r2SCAN+D3(BJ) gives GeMgSr (Pnma, No. 62) a unit-cell volume (12 atoms) of 302.6 Å³ and a volume per atom of 25.21 Å³.
r2SCAN+rVV10 gives InKO$_6$Te$_2$ (Pnma, No. 62) a volume of the unit cell of 625.2 Å³ and a number of atoms in the cell of 40.
DFT (r2SCAN) predicts that ordered Ga$_{0.5}$Al$_{0.5}$N (Pmn2$_1$, No. 31) has a volume of the unit cell of 174.5 Å³, a number of atoms in the cell of 16 and a volume per atom of 10.91 Å³.
DFT (LDA) gives hcp Gd a unit cell volume (2 atoms) of 57.82 Å³.
r2SCAN+rVV10 predicts that MgH2F4 (Fdd2) has a cell volume V of 525.3 Å³, a number of formula units Z of 8 and a volume per atom of 9.380 Å³.
DFT-PBE gives Al$_4$F$_3$N$_3$ (C2, No. 5) a unit cell volume of 199.7 Å³ and a number of formula units Z of 2.
ADP (force field) predicts that Nb$_3$Zr (Cmmm, No. 65) (remark: doubtful: it relaxed to a cell whose proportions differ from the given one's by over 8%) has a cell volume V of 151.5 Å³ and a number of atoms in the cell of 8.
SevenNet-0 (machine-learned potential) gives Al$_2$IrRh (P4/mmm, No. 123) a volume of the unit cell (4 atoms) of 54.65 Å³.
PET-MAD-S 1.6 (machine-learned potential) gives MgHg5S3Se3 (P3m1) a unit cell volume of 328.0 Å³ and a number of formula units Z of 1.
r2SCAN+rVV10 gives Ba$_2$CsF$_{13}$LiN$_3$Th$_4$ (Cmmm, No. 65) a unit-cell volume (96 atoms) of 1494 Å³.
PET-OMAD-S (machine-learned potential) gives BeGaAlSe4 (I-4) a unit cell volume (14 atoms) of 307.4 Å³.
DFT (r2SCAN) gives F$_{12}$K$_2$RuZn$_3$ (R-3m, No. 166) a volume of the conventional unit cell (hexagonal axes, Z = 3) of 844.6 Å³.